Compound  Space group  Method  Paramagnet's gap by DMFT [eV]  Mass enhancement by DMFT  Electronic heat capacity coefficient γ by DMFT, per formula unit [mJ/(mol K²)]  Largest instantaneous local moment along one axis by DMFT [μB]  Paramagnet's largest lasting local moment along one axis by DMFT [μB]
YFe4Si2 (yttrium iron silicide)  #58  PBEsol+DMFT at 600 K with a fixed double counting, paramagnetic  0.0  3.0  105.3  2.17  1.4